Computed values

Heusler InPd2Lu by DFT (r2SCAN) -> total spin moment 0.00 μB/formula unit
Zn2TeSe (space group R3m, No. 160) by r²SCAN+rVV10 -> total magnetization per formula unit 0.00 μB
SnMg2GeAs4 (space group I-42m, No. 121) by HSE06+D3 -> net moment per formula unit 0.00 μB
L10 CoPt (space group P4/mmm) by PBEsol+SOC -> net magnetic moment 2.15 μB per formula unit
Al2ZrC2 (space group P63/mmc, No. 194) by DFT (r2SCAN) -> net moment 0.00 μB/formula unit
AmAl3LaO7 (space group P21, No. 4) by DFT (r2SCAN) -> total magnetization per formula unit 7.00 μB
MgAg2Sn (space group Fm-3m) by DFT (r2SCAN) -> total magnetic moment 0.00 μB per formula unit
V4MnNiO12 (space group C2, No. 5) by r²SCAN+U -> total magnetic moment 7.00 μB/formula unit
C15 ZrFe2 (space group Fd-3m) by DFT (r2SCAN) -> magnetic moment per formula unit 3.54 μB
WMoTi2C2N2 (space group Pm, No. 6) by DFT (r2SCAN) (remark: another spin order may be lower) -> net magnetic moment 1.94 μB/formula unit
SnRh5 (space group Cmmm, No. 65) by DFT (r2SCAN) -> net moment 0.00 μB/formula unit
(C3H7ON)(CH4ON2)3 (space group P-1, No. 2) by r²SCAN+rVV10 -> net moment per formula unit 0.00 μB
BaZn7S8 (space group P-4m2) by DFT (r2SCAN) -> net moment per formula unit 0.00 μB
Au3Fe2Ge (space group P63/mmc, No. 194) by r²SCAN-L (remark: another spin order may be lower) -> magnetic moment per formula unit 6.15 μB
GaMnF3 (space group R3m, No. 160) by hybrid DFT (HSE06) -> magnetic moment per formula unit 0.00 μB
ZnNi2O5 (space group C2/m, No. 12) by DFT (r2SCAN) (remark: the magnetic order is undecided) -> magnetic moment per formula unit 2.0 μB